{"compound": "monoclinic Cl6 H2 Mn1", "space_group": "C2/c", "method": "r²SCAN+U+rVV10", "magnetic polarization J [T]": 0.18}